ScIn3AlN5 [R3m] / PET-MAD-S 1.6 (machine-learned potential) / conventional cell volume (hexagonal axes, 30 atoms) 430.0 Å³
monoclinic tantalum vanadium oxide TaVO5 [Cm] / MACE-MPA-0+D3(BJ) (machine-learned potential) / conventional cell volume 184.9 Å³ / number of atoms in the cell 14
orthorhombic Zr3Ga intermetallic [Pmma] / DFT (r2SCAN) / conventional cell volume 658.9 Å³ / number of atoms in the cell 32
orthorhombic ordered GaP0.75Sb0.25 [Amm2] / DFT-LDA / conventional cell volume 345.8 Å³ / number of atoms in the cell 16